trigonal LuBeAlC$_2$ [P3m1, trigonal], start: HSE06 by G0W0 from HSE06 → smallest direct quasiparticle gap from G0W0 on top of HSE06 2.49 eV, minimum direct gap minus fundamental gap (G0W0 on HSE06) 1.15 eV
hexagonal close-packed Li, -3% axial strain in the [0001] direction by DFT (PBEsol) (remark: doubtful: the k-mesh, or the interpolation on it, may be too coarse) → E(ε) − E(0) 2.048 meV per atom, longitudinal stress in uniaxial tension (+) or compression (−) -0.569 GPa
CaS2O6 [P21/c] by an optimally tuned hybrid → calculated energy band gap 9.73 eV
rocksalt CaO, +0.8% axial strain in the [111] direction by GLLB-SC → effective mass of electrons 0.63 m₀ [observed: unstrained CaO (phase not stated): electron mass = 0.5 m_e (700 K, Hall mobility)]
Rb2AgSbI6 [R-3] by r2SCAN+rVV10 → electron density-of-states effective mass 0.67 m₀, electron effective mass in the lightest direction 0.29 m₀, electron effective mass in the heaviest direction 0.34 m₀, energy of the next band above the CBM at the same k-point, relative to the CBM 1.85 eV, m*$_{DOS}$,h 1.07 m₀, effective hole mass m$_h$* along the direction of smallest mass 0.39 m₀
rhombohedral Ag$_4$V$_2$O$_7$ [R$\bar{3}$, rhombohedral] by r2SCAN+rVV10 → volumetric mass density 4.14 g/cm^3, energy relative to the most stable decomposition products 240 meV per atom, atomization energy per atom 4.54 eV/atom
MgO [Fm-3m], -2.4% biaxial strain in the (001) plane by DFT (PBEsol) → E(ε) − E(0) 12.15 meV per atom, mean biaxial stress (tension positive) -9.120 GPa
triclinic YMg$_3$Al$_5$Si$_3$N$_{12}$ [P1, triclinic] by DFT (r2SCAN) → static dielectric constant ε$_0$ 9.6